First-principles data

According to r²SCAN+rVV10+SOC, tetragonal ordered Mg$_{0.25}$Hg$_{0.5}$Zn$_{0.25}$Te (P-4m2, No. 115) (uniaxially strained by -0.5% along [001]) has a hole eff. mass (directional harmonic avg.) of 0.112 mₑ.
According to HSE06 hybrid DFT, monoclinic MnGa$_2$Se$_2$S$_2$ (C2, No. 5) has a theoretical smallest direct band-gap energy E$_g$,dir of 3.12 eV.